Computed values

Zn4PdIr2 (I4/mmm) by DFT-r2SCAN → Ir 5d partial density of states at the Fermi level per eV per Ir atom 0.28, Pd 4d partial density of states at the Fermi level per eV per Pd atom 0.097, Zn 3d partial density of states at the Fermi level per eV per Zn atom 0.009
Be4RuMn (F-43m) by DFT-r2SCAN → Mn 3d partial density of states at the Fermi level per eV per Mn atom 0.34, Ru 4d partial density of states at the Fermi level per eV per Ru atom 0.61
Sn4Pt2Ba3 (C2/m) by DFT-r2SCAN → Ba 5d partial density of states at the Fermi level per eV per Ba atom 0.54, Pt 5d partial density of states at the Fermi level per eV per Pt atom 0.30, Sn 5s partial density of states at the Fermi level per eV per Sn atom 0.048, Sn 5p partial density of states at the Fermi level per eV per Sn atom 0.56
CrW3Nb4 (P4/mmm) by DFT-r2SCAN → Nb 4d partial density of states at the Fermi level per eV per Nb atom 0.49, W 5d partial density of states at the Fermi level per eV per W atom 0.58, Cr 3d partial density of states at the Fermi level per eV per Cr atom 1.14
Hf3NbMn8 (P3m1) by DFT-r2SCAN → Hf 5d partial density of states at the Fermi level per eV per Hf atom 0.45, Nb 4d partial density of states at the Fermi level per eV per Nb atom 0.70, Mn 3d partial density of states at the Fermi level per eV per Mn atom 0.36
Al2ZnRh4Sc (P4/mmm) by DFT-r2SCAN → Sc 3d partial density of states at the Fermi level per eV per Sc atom 0.11, Rh 4d partial density of states at the Fermi level per eV per Rh atom 0.22, Zn 3d partial density of states at the Fermi level per eV per Zn atom 0.012, Al 3p partial density of states at the Fermi level per eV per Al atom 0.10
MnFeZn (I4mm) by DFT-r2SCAN → Mn 3d partial density of states at the Fermi level per eV per Mn atom 0.25, Fe 3d partial density of states at the Fermi level per eV per Fe atom 0.61, Zn 3d partial density of states at the Fermi level per eV per Zn atom 0.010
Rh3Pr2Ge (R-3m) by DFT-r2SCAN → Pr 5d partial density of states at the Fermi level per eV per Pr atom 0.47, Rh 4d partial density of states at the Fermi level per eV per Rh atom 0.40, Ge 4s partial density of states at the Fermi level per eV per Ge atom 0.046, Ge 4p partial density of states at the Fermi level per eV per Ge atom 0.39